Simulation summary

1. infinite-layer LaNiO₂, (001)-plane biaxial strain: -2.4%: LDA V/N 12.0 Å³/atom
2. Sn(100) on top of CaMoO₄(001) (scheelite type): r2SCAN+rVV10 interlayer distance at the interface 2.80 Å
3. ScGeSe (P4/nmm): r2SCAN (1/ρ)(dρ/dT) at 300 K 0.36 % per K, electrical resistivity at 77 K 3.9 μΩ cm, ρ_wire (8 nm, 300 K, best of three axes) 32 μΩ cm, current-weighted electron mean free path at 300 K 6.7 nm, Drude relaxation time at 300 K 6.9 fs, electronic heat conductivity λ_e at 300 K by the Wiedemann–Franz–Lorenz law 30 W/m-K
4. V₅W₂Ir (I4/mmm): r2SCAN formation energy -0.29 eV/atom
5. BaFeO2Br (C2/m): r2SCAN+U electron effective mass m* 30.00 m0
6. MoInO4 (Cmmm): HISS net spin moment 0.17 Bohr magnetons per atom
7. Ba₂AuSn (P2₁/m): r2SCAN abs. cross section per particle volume (small sphere in water, 400–700 nm) 24 μm²/μm³, abs. cross section per particle volume (small sphere in water, 700–1350 nm) 7.0 μm²/μm³
8. orthorhombic calcium metastannate: r2SCANh calculated minimum vertical gap between the valence and conduction bands 4.29 eV, calculated SOC-corrected band gap 4.18 eV, theoretical density 5.60 g/cm³, energy above the lowest-energy combination of other phases -28 meV per atom; vs expt.: optical gap = 4.44 eV (perovskite), density = 5.572 g/cm³ (perovskite type, X-ray cell volume)
9. KLaGeSe₄ (P2₁): r2SCAN+rVV10 effective mass of electrons along the crystallographic b axis 0.46 m0, electron effective mass in a direction tilted 8 degrees from the a axis 1.4 m0, electron effective mass m_e* at 8° from the (001) normal 7.0 m0
10. C15 HfFe₂: PBEsol minority-spin electron-phonon coupling constant λ 0.32, minority-spin transport electron-phonon coupling constant 0.32
11. CrVO4-type indium orthophosphate: r2SCAN c_V(298 K) 0.470 J/(g K)
12. La₂ScAlO₆ (P2₁/c), scandium-on-lanthanum antisite defect: r2SCAN with HSE06 band edges trap level E_t − E_v (0/2+) 0.67 eV, trap depth E_c − E_t (0/2+) 5.24 eV, acceptor ionization energy (-/0) 5.31 eV, trap depth E_c − E_t (-/0) 0.60 eV, trap level E_t − E_v (2-/-) 5.89 eV
13. Sc₄AuCuAgCd (R3m), periodic 1/1 multilayer: WC near-Fermi-level density of states (DOS, window half-width ≈ 0.4 eV) 0.931 states/eV per atom
14. Ni₃Cu (P6̄m2): r2SCAN plasma frequency 4.98 eV, root mean square (RMS) electron velocity on the Fermi surface 3.84 ×10⁵ m/s, ρ_0λ product 8.54 ×10⁻¹⁶ Ω m², minimum unscreened plasma frequency 3.50 eV, largest intraband plasma frequency 5.57 eV, product of bulk resistivity and mean free path (ρ_0λ) along the optimal axis 6.75 ×10⁻¹⁶ Ω m²
15. RbNaMg₂As₂ (P4mm), in the KNaMg₂As₂ lattice: LDA calculated energy band gap 0.94 eV
16. CdTcF₆ (R3̄): r2SCAN electric field gradient V_zz at F 12.4 ×10²¹ V/m², fluorine electric field gradient (EFG) asymmetry parameter 0.24
17. Y₄C₇ (P2₁/c): r2SCAN+SOC (remark: The undoped crystal's own electrons and holes change the coefficient by 10 μV/K or more up to 10¹⁹ per cm³ at 300 K, up to 10²⁰ at 600 K and up to 10²⁰ at 900 K, and the second set's often at heavier doping and lower temperature too. Those values, of which some even have their sign reversed, hang on the gap, and on giving electrons and holes the same relaxation time. r2SCAN usually makes a gap too narrow. HSE06 gives these bands a gap of 0.33 eV) n_i at 300 K 3.3e+18 cm⁻³, n_i at 600 K 1.5e+19 cm⁻³, n_i at 900 K 3.7e+19 cm⁻³
18. ScMg₂Sn₃ (Cmmm): r2SCAN formation energy -0.29 eV/atom
19. Rb₂ClF₆ (I4/mmm): r2SCAN ΔE_hull 32 meV per atom, cohesive energy of the solid 2.59 eV/atom, theoretical density 3.37 g/cm³
20. Y₅CdSi₆Te₁₈ (P321): r2SCAN+rVV10 (remark: the magnetic order is undecided) net spin moment 0.03 Bohr magnetons per atom
21. Mg4SnSe6 (Cc), Al on Sn's site: r2SCAN+rVV10 with HSE06 band edges unpaired electron count at charge +1 0.00, unpaired electron count at charge 0 1, unpaired electron count at charge -1 0.00
22. La₂Cu₂PbSn (P6̄m2), ε_biax = +1.6% in the (0001) plane, all other strains zero: LDA near-Fermi-level density of states (DOS, window half-width ≈ 0.2 eV) 0.306 states/eV per atom, E_strain 7.700 meV per atom, mean biaxial stress (tension positive) 3.154 GPa
23. CaCTeO₅(011) (Pbca), outermost layer Ca, subsurface CaTeO: r2SCAN specific surface energy 0.59 J m-2
24. (C₆H₄O₂)(C₆I₂F₄) (P1̄): r2SCAN+rVV10 shifted to the HSE06 gap n(589 nm) at 46° from the b axis 1.81, n (λ = 589 nm, E at 30° to a) 1.82, refractive index (589 nm, 37° from c) 2.95